Simulation summary

According to r²SCAN+rVV10, from the elastic constants, Cs3AlBi2 (space group P2_1/c) has a longitudinal sound speed of a polycrystal of 2.01 km/s, a shear sound speed of a polycrystal of 1.09 km/s and a Debye temperature from the elastic constants of 100 K.